Rb2Ni2TeO6 in C2/m, no. 12 was studied in r2SCAN+U shifted to the HSE06 gap, where its refractive index at long wavelengths equals 1.83, its electronic permittivity equals 3.34, its refractive index at 589 nm equals 1.86, its birefringence at long wavelengths equals 0.085, its birefringence at 589 nm equals 0.094 and its Abbe number equals 37.

Within r2SCAN+rVV10 with HSE06 band edges, tetragonal TiAl(110)/monoclinic Ga2Se3(010) (remark: this method failed a lab check: a barrier's change between two metals on one substrate) is found to have an electron barrier of 0.79 eV and a hole barrier of 1.27 eV.